First-principles data

Crystal; Symmetry; Case; Method; Result
RbNdSe4; P4/nbm; -; r2SCAN+rVV10; "electron density of states mass 1.9 m_e; effective density of conduction states at 300 K 6.8e+19 per cm³; distance to the next conduction band 0.32 eV; hole mass 0.47 m_e; hole density of states mass 1.0 m_e; effective density of valence states at 300 K 2.7e+19 per cm³"
Ta2RhAu; P4/mmm; -; r2SCAN meta-GGA; volume 16.4 Å³/atom
ScO2; P-1; uniaxial strain ∥ [001]: +2%; HSE03; volume 11.0 Å³/atom
Tl(NO3)2; P1; -; r2SCAN meta-GGA; distance to the next valence band 0.08 eV
TaIrSi; Pnma; (001) facet, d_slab = 7.3 Å; r2SCAN meta-GGA; surface energy 2.99 J/m2
CsRbI2O6; Pm; -; HSE06 hybrid DFT; formation energy -0.95 eV/atom
Y5SiSe4; I4/m; -; r2SCAN meta-GGA; "interband ε2 (0.5 eV) 14; interband ε2 (0.75 eV) 5.8; interband ε2 (1 eV) 3.5; interband ε2 (1.25 eV) 2.2; interband ε2 (1.5 eV) 1.6; interband ε2 (2 eV) 3.3"
BiVO2(SeO3)2; P21/c; -; HSE06+D3; formation energy -1.32 eV/atom